orthorhombic Y$_2$Rh$_5$Ga$_4$ [Fmmm]
functional: r2SCAN
free-carrier plasma frequency: 3.38 eV
square root of the mean-square Fermi velocity: 4.10 ×10⁵ m/s
resistivity–mean free path product (ρλ): 20.1 ×10⁻¹⁶ Ω m²
minimum unscreened plasma frequency: 2.06 eV
ω$_p$,max: 5.01 eV
ρ × λ (best axis): 10.7 ×10⁻¹⁶ Ω m²

monoclinic CdSnSiO$_5$ [C2/c], -1.6% uniaxial deformation along [001]
functional: r2SCAN
min. optical phonon freq. at Γ (imag. as negative): 21.32 cm-1
one-third of the trace of the high-frequency dielectric tensor: 3.492
long-wavelength refractive index n$_∞$ averaged over polarisation directions: 1.869

orthorhombic Ni$_4$Ru$_3$Al [Pmmm]
functional: rMS-RPBEl
remark: doubtful: it includes the strain energy of another functional's geometry
formation energy from the elements: -0.07 eV/atom

NaLiO [Pnma], (100) surface
functional: r2SCAN
surface ionization potential (IP): 3.90 eV

CsNpTiS4 [P-1]
functional: r2SCAN+rVV10
density of states effective mass for electrons: 6.3 mₑ
effective density of states for electrons at T = 300 K: 3.9e+20 cm^-3
CB1–CB2 separation within the CBM spin channel: 0.08 eV
m$_h$: 13 mₑ
density-of-states mass m$_d$* for holes: 14 mₑ
valence-band effective DOS at 300 K: 1.3e+21 cm^-3

orthorhombic Ta$_5$Rh [Cmmm]
functional: HSE03
mean atomic volume: 17.2 A^3/atom

Pd3Ge [I4/mcm]
functional: r2SCAN
Ge-site V$_{zz}$: -5.86 ×10²¹ V/m²
electric field gradient asymmetry η at the germanium nucleus: 0.00
unsigned quadrupole coupling constant (QCC) of Ge: 27.8 MHz
max. NQR freq. (Ge): 4.63 MHz

monoclinic Ba$_2$AgAuO$_4$ [C2/m]
functional: r2SCAN
remark: without LO-TO splitting
top zone-centre optical mode: 550 cm-1

triclinic C$_{14}$H$_{14}$IN$_3$ [P$\bar{1}$]
functional: HSE06
calculated VBM–CBM gap: 2.44 eV

Co5NiPt2 [Pbam]
functional: r2SCAN
Ni-site V$_{zz}$: 2.51 ×10²¹ V/m²
unsigned quadrupole coupling constant (QCC) of Ni: 9.82 MHz
max. NQR freq. (Ni): 4.97 MHz

CdZn3Se3Te [Cm]
functional: Stillinger-Weber (force field)
B$_0$: 67 GPa

tetragonal FeNi$_2$Cu [P4/mmm]
functional: r2SCAN+rVV10
DOS within ~0.2 eV of E$_F$: 0.614 states/eV per atom
mean Fermi speed: 4.712 10⁵ m/s
spin polarisation in the vicinity of the Fermi level: -54.79 %
largest local spin magnetic moment μ$_{spin}$: 2.975 Bohr magnetons

Al$_3$Sc(111) on top of Ti-terminated Ti$_2$AlN(0001)
functional: r2SCAN+rVV10
interfacial cleavage energy: 3.79 J/m^2
min(W$_{sep}$, 2γ_metal): 3.00 J/m^2
Young–Dupré contact angle: 0 degrees
interface spacing: 2.31 Å

RbH2I [Pmmn]
functional: r2SCAN+rVV10
conduction-band effective mass: 1.00 mₑ

tetragonal Co$_2$As [I4/mmm]
functional: r2SCAN
B$_0$: 201 GPa

NbFeSb [F-43m]
functional: r2SCAN
Fröhlich coupling constant α for electrons: 0.216
polaronic binding energy of a conduction electron: 9.5 meV
conduction-band polaron mass: 0.35 mₑ
hole polaron coupling constant (Froehlich alpha): 0.364
hole-polaron binding energy E$_b$: 16 meV
hole polaron effective mass: 1.1 mₑ

orthorhombic CaAlO(BO$_3$) [Ccc2], (010) surface plane, outermost layer O, subsurface Ca, from the bulk band edges
functional: HSE06
surface ionization potential (IP): 7.43 eV

SrNpBr6 [C2/m]
functional: r2SCAN+rVV10 shifted to the HSE06 gap
long-wavelength refractive index: 1.85
high-frequency dielectric constant: 3.42
real part of the complex refractive index at 589 nm: 1.91
long-wavelength birefringence: 0.028
birefringence at 589 nm: 0.030
Abbe value: 19

C2/m As2Te3(201) on F-43m BP(110)
functional: r2SCAN+rVV10
work of separation (WoS): 0.437 J/m^2
d$_{min}$ (film–substrate): 2.27 Å
interfacial dipole: -0.853 eV

rhombohedral TiAl$_8$C$_7$ [R$\bar{3}$m]
functional: r2SCAN
modulus of elasticity in shear: 122 GPa
Young's modulus: 299 GPa

Ba4OF6 [P63mc]
functional: r2SCAN
average vibrational frequency of the barium atoms: 101 cm-1
average vibrational frequency of the oxygen atoms: 370 cm-1
average vibrational frequency of the fluorine atoms: 187 cm-1

trigonal MgCoTeO$_6$ [P$\bar{3}$1c], absolute temperature 300 K
functional: r2SCAN+U
a-axis lattice thermal conductivity of a single 100 nm grain: 6.5 W/m-K
b-axis lattice thermal conductivity of a single 100 nm grain: 6.5 W/m-K
single-grain lattice thermal conductivity κ$_l$ (c axis, 100 nm grain): 3.2 W/m-K

orthorhombic OsRb2I2Br4 [Fmmm, No. 69]
functional: r2SCAN+rVV10
first-neighbor distance r(Os–Br): 2.46 Å
first-neighbor distance r(Os–I): 2.70 Å
first-neighbor distance r(Rb–Br): 3.73 Å

Hf5TiFe6 [Immm]
functional: r2SCAN
density of states at the Fermi level with spin-orbit coupling: 0.36 per eV per atom
binding energy per atom relative to free atoms (SOC included): 5.34 eV/atom

trigonal CaZn$_2$Sb$_2$ [P$\bar{3}$m1], Li$_\text{Ca}$ defect
functional: HSE06
(0/-) defect level above the top of the valence band: 0.00 eV
(0/-) defect level below the bottom of the conduction band: 0.50 eV

rhombohedral Y$_2$SSe$_2$ [R$\bar{3}$m]
functional: r2SCAN+D3(BJ)
min. optical phonon freq. at Γ (imag. as negative): 57.00 cm-1

monoclinic Y$_5$Mo$_2$O$_{12}$ [P2$_1$/m]
functional: r2SCAN+U
ΔE$_{hull}$: 0.0 meV per atom
density: 5.46 g/cm3

orthorhombic SrCaZnP$_2$ [Cmc2$_1$], V$_\text{Ca}$ defect, at the chemical potential limit most favorable to the defect
functional: r2SCAN with HSE06 band edges
ΔH$_f$ (E$_F$ = E$_{VBM}$ + E$_g$/2): 1.91 eV

ZrMn4Si2 [P42/mnm]
functional: r2SCAN
free-carrier plasma frequency: 2.39 eV
square root of the mean-square Fermi velocity: 2.55 ×10⁵ m/s
resistivity–mean free path product (ρλ): 23.6 ×10⁻¹⁶ Ω m²
minimum unscreened plasma frequency: 2.29 eV
ω$_p$,max: 2.59 eV
ρ × λ (best axis): 21.1 ×10⁻¹⁶ Ω m²

orthorhombic ordered Co$_2$Si$_{0.5}$Ge$_{0.5}$ [Imma]
functional: r2SCAN
min. optical phonon freq. at Γ (imag. as negative): 71.09 cm-1

triclinic Ag$_2$HgGeSeTe$_3$ [P1]
functional: PET-OMat-S (machine-learned potential)
remark: doubtful: a label or description may not fit the structure that was computed
energy relative to the Cm ordering with 50% unlike pairs: 0.048 meV per atom

Mg2Zn2Ga [Immm]
functional: r2SCAN
mean atomic volume: 17.9 A^3/atom